Task: estimate the r2SCAN result for C2MnN2Pt (C2/m).
Answer: cell volume V 146.9 Å³ and number of formula units Z 2

Q: What does GFN1-xTB (tight binding) give for Cu (Fm-3m)?
A: The volume of the unit cell (4 atoms) is 55.92 Å³.

Task: estimate the PET-OMat-S (machine-learned potential) result for Hf5Ni3 (P4/mmm).
Answer: cell volume V 140.2 Å³, number of atoms in the cell 8 and volume per atom 17.53 Å³

Task: estimate the PBE result for LaO4Ta (P2/c).
Answer: volume of the unit cell (12 atoms) 168.8 Å³

Q: What does PBEsol give for Zr2Co2Pd (Immm)?
A: The unit cell volume (Z = 2) is 154.9 Å³.

Task: estimate the HSE06 result for As2Ca2Sr (P-3m1).
Answer: cell volume (Z = 1) 153.6 Å³ and volume per atom 30.73 Å³

Task: estimate the r2SCAN+D4 result for BSeBr (P21/c).
Answer: volume of the conventional unit cell (Z = 4) 313.6 Å³ and volume per atom 26.13 Å³

Task: estimate the r2SCAN+rVV10 result for GeTe5Y5 (C2/m).
Answer: cell volume (22 atoms) 676.5 Å³

Q: What does r2SCAN give for MoNbP4Ta2 (Pmm2)?
A: The unit cell volume (8 atoms) is 123.9 Å³.

Q: What does revPBE give for CaCu5 (P6/mmm)?
A: The volume of the unit cell is 95.28 Å³ and the number of formula units Z is 1.

Q: What does PBEsol give for VW3Pd2 (P4mm)?
A: The cell volume is 89.03 Å³ and the number of formula units Z is 1.

Task: estimate the r2SCAN result for AgMgNa3O6Te (C2).
Answer: cell volume 284.4 Å³ and number of formula units Z 2